When InNiTi (space group P-62m) is calculated with r²SCAN, the unit cell volume is 142.2 Å³, the number of atoms in the cell is 9 and the volume per atom is 15.80 Å³.